Computed values

Li4Fe3AlO8 (space group R-3m)
functional: r2SCAN+U
mass density: 4.10 g/cm³
ΔE vs. competing phases: 34 meV atom⁻¹

rhombohedral AgLaO₆Ti₂ (space group R32)
functional: r2SCAN meta-GGA
mass density: 6.25 g/cm³
ΔE vs. competing phases: 46 meV atom⁻¹
atomisation energy per atom: 6.30 eV per atom

CaIrZnH6 (space group F-43m), no spin
functional: r2SCAN meta-GGA
mass density: 5.94 g/cm³
atomisation energy per atom: 3.01 eV per atom
Fermi-level density of states: 0.634 per eV per atom

tetragonal Ba₂FN (space group I4₁/amd)
functional: r2SCAN+rVV10
mass density: 5.62 g/cm³
ΔE vs. competing phases: 43 meV atom⁻¹
atomisation energy per atom: 4.52 eV per atom